Calculated properties

compound & symmetry & system & theory & remark & result \\
\hline
NaYRuH6 & F-43m & Mg dopant on an Y site & hybrid DFT (HSE06) & - & (3+/2+) CTL above the VBM 0.17 eV; (3+/2+) CTL below the CBM 3.78 eV; (2+/+) CTL above the VBM 0.61 eV; (2+/+) CTL below the CBM 3.34 eV; (+/-) CTL above the VBM 1.37 eV; (+/-) CTL below the CBM 2.58 eV \\
Li3AlF6 & Pna21 & native F interstitial & r2SCAN with HSE06 band edges & - & (+/0) CTL above the VBM 1.51 eV; (+/0) CTL below the CBM 9.18 eV; (0/-) CTL above the VBM 2.94 eV; (0/-) CTL below the CBM 7.76 eV \\
BaAl2(P2O7)2 & P-1 & Cl dopant on an O site, site 2i at 0.07 0.68 0.26 & r2SCAN with HSE06 band edges & - & (+/-) CTL above the VBM 4.08 eV; (+/-) CTL below the CBM 3.39 eV \\
KCuZrSe3 & Cmcm & interstitial H atom & r2SCAN with HSE06 band edges & - & (+/-) CTL above the VBM 0.65 eV; (+/-) CTL below the CBM 0.36 eV \\
defect chalcopyrite ZnGa2Se4 & I-4 & Si dopant on a Ga site, site 2c at 0 0.5 0.25 & hybrid DFT (HSE06) & - & (+/0) CTL above the VBM 2.49 eV; (+/0) CTL below the CBM 0.03 eV \\
ZnTi(BO3)2 & P21/c & Al dopant on a Ti site & hybrid DFT (HSE06) & further charges may be stable & (0/-) CTL above the VBM 0.80 eV; (0/-) CTL below the CBM 3.59 eV \\
Ca5Sn2As6 & Pbam & Ca-on-Sn antisite defect & r2SCAN+rVV10 with HSE06 band edges & further charges may be stable & (0/-) CTL above the VBM 0.27 eV; (0/-) CTL below the CBM 0.53 eV; (-/2-) CTL above the VBM 0.29 eV; (-/2-) CTL below the CBM 0.51 eV \\
Y4Ga2O9 & P21/c & missing Y atom, site 4e at 0.41 0.63 0.06 & hybrid DFT (HSE06) & further charges may be stable & (3+/+) CTL above the VBM 0.74 eV; (3+/+) CTL below the CBM 4.60 eV; (+/0) CTL above the VBM 1.39 eV; (+/0) CTL below the CBM 3.95 eV; (0/-) CTL above the VBM 1.48 eV; (0/-) CTL below the CBM 3.86 eV \\